{"formula": "CsRb3Pt2Bi4", "sg": "Amm2", "xc": "PET-OMat-S (machine-learned potential)", "cell volume per atom [A^3/atom]": 40.8}
{"formula": "ordered Ge0.875Si0.125", "sg": "R3m, #160", "xc": "r2SCAN+SOC", "cell volume per atom [A^3/atom]": 22.4}
{"formula": "AgLaSb2O5", "sg": "P-1, #2", "xc": "r2SCAN+rVV10", "cell volume per atom [A^3/atom]": 15.8}
{"formula": "V2BaF12", "sg": "C2, #5", "xc": "r2SCAN+rVV10", "cell volume per atom [A^3/atom]": 14.0}
{"formula": "AgSiF5", "sg": "C2/c", "xc": "r2SCAN", "cell volume per atom [A^3/atom]": 13.9}
{"formula": "ordered Si0.5Ge0.125Sn0.375", "sg": "R3m, #160", "xc": "PET-OMAD-S (machine-learned potential)", "cell volume per atom [A^3/atom]": 25.2}
{"formula": "OsSrLi3N3", "sg": "R-3, #148", "xc": "r2SCAN", "cell volume per atom [A^3/atom]": 12.2}
{"formula": "Pd8Ge", "sg": "I4/mmm, #139", "xc": "PBEsol", "cell volume per atom [A^3/atom]": 14.5}
{"formula": "WSi3", "sg": "Pbcm, #57", "xc": "r2SCAN", "cell volume per atom [A^3/atom]": 14.8}
{"formula": "HfTi4MoSi4", "sg": "P4/m", "xc": "PBEsol", "cell volume per atom [A^3/atom]": 15.0}
{"formula": "Sn5Mg", "sg": "P-62m, #189", "case": "[0001] axis strained uniaxially by +2.25%", "xc": "r2SCAN", "cell volume per atom [A^3/atom]": 26.2}
{"formula": "rutile PtO2", "sg": "P42/mnm", "xc": "r2SCAN", "cell volume per atom [A^3/atom]": 10.9}